| Compound | Space group | Case | Functional | Remark | Result |
|---|---|---|---|---|---|
| tetragonal Zn₄O₃S | I4̄2m | - | DFT (r2SCAN) | - | energy above the convex hull 68 meV atom⁻¹; E_coh 3.58 eV per atom; crystal density 5.29 g/cc |
| C18H30CdN4O6S2 | P-1 | (001) surface, ending in H over 2 H, OH, H and C2H2, from the bulk band edges | r2SCAN+rVV10 | - | surface ionisation energy 5.49 eV |
| monoclinic Ni-Sn compound Ni₃Sn₄ | C2/m | dilute Ti solute | DFT (r2SCAN) | it replaces Sn; with a chemical potential of 0.0 eV for the replaced atom | solution energy relative to the elemental solute -0.11 eV |
| MoIrGeSi | Cmmm | - | hybrid DFT (HSE06) | - | atomic volume 13.8 A^3/atom |
| trigonal La-Pd-In-Al compound La₂Pd₄InAl | P3̄m1 | - | DFT (r2SCAN) | - | (ρλ)_max (worst transport axis) 25.8 ×10⁻¹⁶ Ω m² |
| cubic Mg₃HgS₄ (magnesium mercury sulfide) | P4̄3m | - | DFT (PBEsol) | - | theoretical direct band gap 1.890 eV |
| tetragonal La₄Bi₂O (lanthanum bismuth oxide) | I4mm | - | r2SCAN+rVV10 | - | atomic volume 29.7 A^3/atom |
| Ba₀.₃₇₅Sr₀.₆₂₅Cu₂O₂ | I4₁/amd | random alloy | DFT (r2SCAN) | - | atomic volume 15.3 A^3/atom |
| monoclinic BaCuBe₂F₈ (barium copper beryllium fluoride) | C2/m | - | hybrid DFT (HSE06) | - | magnitude of the largest Cu magnetic moment within atomic spheres 0.84 μB |
| ilmenite-type MgSnO3 | R-3 | - | DFT (r2SCAN) | - | E(VB) − E(VB−1) 0.00 eV |
| Al(100)/Ta₂O₅(100) stack, coincidence cell 2 | - | - | r2SCAN+rVV10 | this method failed a lab check: work of separation | work of separation per unit area 0.903 J/m2 |
| monoclinic NiZr₂Se₆ (nickel zirconium selenide) | C2/m | - | r2SCAN+rVV10 | - | volume-normalized absorption cross section of a small nanosphere in water (400–700 nm) 11 μm²/μm³; volume-normalized absorption cross section of a small nanosphere in water (700–1350 nm) 6.6 μm²/μm³ |
| rhombohedral Pu₂Ir₃Si (plutonium iridium silicide) | R3̄m | - | DFT (r2SCAN) | - | N(EF) with SOC 0.87 per eV per atom |
| non-crystalline (TiO₂)₀.₇₇₃(La₂O₃)₀.₂₂₇ | - | - | r2SCAN+rVV10 | a learned potential made the glass | volumetric mass density 4.98 g/cc |
| hexagonal Y-Co-Zn compound YCo₃Zn₂ | P6/mmm | - | DFT (r2SCAN) | - | bulk modulus K 127 GPa |
| monoclinic YPd₈P₂ (yttrium palladium phosphide) | C2/m | - | DFT (r2SCAN) | - | ε″ (interband, 0.5 eV) 68; ε″ (interband, 0.75 eV) 53; ε″ (interband, 1 eV) 42; ε″ (interband, 1.25 eV) 33; ε″ (interband, 1.5 eV) 28; ε″ (interband, 2 eV) 18 |